Simulation summary

tetragonal Pt2Co (space group No. 139) by r²SCAN → field gradient Vzz (Co) -6.32 ×10²¹ V/m², field gradient's asymmetry (Co) 0.00, quadrupole coupling size (Co) 64.2 MHz, highest NQR line (Co) 13.8 MHz
triclinic Pt3PdIr (space group No. 2) by r²SCAN → field gradient Vzz (Pd) 0.90 ×10²¹ V/m², field gradient's asymmetry (Pd) 0.86, quadrupole coupling size (Pd) 14.4 MHz, highest NQR line (Pd) 3.91 MHz
orthorhombic Mn2NiSe5 (space group No. 63) by r2SCAN+rVV10 → field gradient Vzz (Ni) -4.33 ×10²¹ V/m², field gradient's asymmetry (Ni) 0.49, quadrupole coupling size (Ni) 17.0 MHz, highest NQR line (Ni) 8.81 MHz, field gradient Vzz (Mn) 1.40 ×10²¹ V/m², field gradient's asymmetry (Mn) 0.32
triclinic MoS2O8 (space group No. 2) by r2SCAN+U+rVV10 → field gradient Vzz (Mo) -10.3 ×10²¹ V/m², field gradient's asymmetry (Mo) 0.51, quadrupole coupling size (Mo) 5.47 MHz, highest NQR line (Mo) 1.57 MHz, field gradient Vzz (S) -5.55 ×10²¹ V/m², field gradient's asymmetry (S) 0.34
BaIr2 (space group P6/mmm) by r²SCAN → field gradient Vzz (Ba) -18.6 ×10²¹ V/m², field gradient's asymmetry (Ba) 0.03, quadrupole coupling size (Ba) 106 MHz, highest NQR line (Ba) 53.0 MHz
tetragonal SnGa3Ni4Ca2 (space group No. 115) by r²SCAN → field gradient Vzz (Ca) 0.69 ×10²¹ V/m², field gradient's asymmetry (Ca) 0.35, quadrupole coupling size (Ca) 0.683 MHz, highest NQR line (Ca) 0.145 MHz, field gradient Vzz (Sn) -9.33 ×10²¹ V/m², field gradient's asymmetry (Sn) 0.00
PtCuAu (space group Cmcm) by r²SCAN → field gradient Vzz (Cu) -0.60 ×10²¹ V/m², field gradient's asymmetry (Cu) 0.69, quadrupole coupling size (Cu) 3.22 MHz, highest NQR line (Cu) 1.73 MHz
tetragonal Zn3CaSr2 (space group No. 123) by r²SCAN → field gradient Vzz (Sr) -0.93 ×10²¹ V/m², field gradient's asymmetry (Sr) 0.00, quadrupole coupling size (Sr) 6.84 MHz, highest NQR line (Sr) 1.14 MHz, field gradient Vzz (Ca) 1.10 ×10²¹ V/m², field gradient's asymmetry (Ca) 0.00
rhombohedral Nb3HfCa3N8 (space group No. 166) by r²SCAN → field gradient Vzz (Ca) -3.00 ×10²¹ V/m², field gradient's asymmetry (Ca) 0.19, quadrupole coupling size (Ca) 2.96 MHz, highest NQR line (Ca) 0.633 MHz, field gradient Vzz (Hf) 5.10 ×10²¹ V/m², field gradient's asymmetry (Hf) 0.00
triclinic Ga3FeLa4O12 (space group No. 2) by r2SCAN+U → field gradient Vzz (Fe) -0.61 ×10²¹ V/m², field gradient's asymmetry (Fe) 0.33
Ca2YAl (space group P4mm) by r²SCAN → field gradient Vzz (Y) 0.54 ×10²¹ V/m², field gradient's asymmetry (Y) 0.00, field gradient Vzz (Al) -0.92 ×10²¹ V/m², field gradient's asymmetry (Al) 0.00, quadrupole coupling size (Al) 3.27 MHz, highest NQR line (Al) 0.981 MHz
UTi2O6 (space group C2/m) by r2SCAN+U → field gradient Vzz (Ti) -1.14 ×10²¹ V/m², field gradient's asymmetry (Ti) 0.57, quadrupole coupling size (Ti) 6.81 MHz, highest NQR line (Ti) 1.41 MHz
rhombohedral Sn4AgRh2 (space group No. 166) by r²SCAN → field gradient Vzz (Rh) -2.48 ×10²¹ V/m², field gradient's asymmetry (Rh) 0.00, field gradient Vzz (Ag) -12.6 ×10²¹ V/m², field gradient's asymmetry (Ag) 0.00
orthorhombic GaCu3Sr4 (space group No. 25) by r²SCAN → field gradient Vzz (Ga) -5.59 ×10²¹ V/m², field gradient's asymmetry (Ga) 0.42, quadrupole coupling size (Ga) 23.1 MHz, highest NQR line (Ga) 11.9 MHz
cubic MnTl2Cl6 (space group No. 225) by r2SCAN+U+rVV10 → field gradient Vzz (Tl) 0.00 ×10²¹ V/m², field gradient Vzz (Mn) -0.006 ×10²¹ V/m², field gradient's asymmetry (Mn) 0.00, quadrupole coupling size (Mn) 0.051 MHz, highest NQR line (Mn) 0.015 MHz, field gradient Vzz (Cl) 18.1 ×10²¹ V/m²
TaGa3 (space group I4/mmm) by r²SCAN → field gradient Vzz (Ta) -15.7 ×10²¹ V/m², field gradient's asymmetry (Ta) 0.00, quadrupole coupling size (Ta) 1205 MHz, highest NQR line (Ta) 258 MHz
orthorhombic Y2LiTe3 (space group No. 71) by r2SCAN+rVV10 → field gradient Vzz (Li) -0.01 ×10²¹ V/m², field gradient Vzz (Y) -0.76 ×10²¹ V/m², field gradient's asymmetry (Y) 0.95
tetragonal AuCo2Zr5 (space group No. 140) by r²SCAN → field gradient Vzz (Co) 2.74 ×10²¹ V/m², field gradient's asymmetry (Co) 0.92, quadrupole coupling size (Co) 27.8 MHz, highest NQR line (Co) 5.43 MHz
Ba3LuYS6 (space group R-3c) by r2SCAN+rVV10 → field gradient Vzz (Ba) 5.12 ×10²¹ V/m², field gradient's asymmetry (Ba) 0.49, quadrupole coupling size (Ba) 29.2 MHz, highest NQR line (Ba) 15.2 MHz, field gradient Vzz (Lu) -5.95 ×10²¹ V/m², field gradient's asymmetry (Lu) 0.00
orthorhombic InAg3Ba3Te6 (space group No. 36) by r2SCAN+rVV10 → field gradient Vzz (In) -2.71 ×10²¹ V/m², field gradient's asymmetry (In) 0.80, quadrupole coupling size (In) 50.6 MHz, highest NQR line (In) 7.98 MHz
rhombohedral Ga3TlRb2F12 (space group No. 166) by r²SCAN → field gradient Vzz (Ga) -9.75 ×10²¹ V/m², field gradient's asymmetry (Ga) 0.05, quadrupole coupling size (Ga) 40.3 MHz, highest NQR line (Ga) 20.2 MHz
orthorhombic Co3OF5 (space group No. 31) by r2SCAN+U → field gradient Vzz (O) -3.87 ×10²¹ V/m², field gradient's asymmetry (O) 0.06, quadrupole coupling size (O) 2.40 MHz, highest NQR line (O) 0.719 MHz
Cr2PaSbO8 (space group I-4m2) by r2SCAN+U → field gradient Vzz (Sb) 4.57 ×10²¹ V/m², field gradient's asymmetry (Sb) 0.00, quadrupole coupling size (Sb) 60.0 MHz, highest NQR line (Sb) 18.0 MHz
orthorhombic TiOI (space group No. 59) by r2SCAN+U+rVV10 → field gradient Vzz (Ti) -0.90 ×10²¹ V/m², field gradient's asymmetry (Ti) 0.30, quadrupole coupling size (Ti) 5.36 MHz, highest NQR line (Ti) 1.14 MHz, field gradient Vzz (O) -2.23 ×10²¹ V/m², field gradient's asymmetry (O) 0.71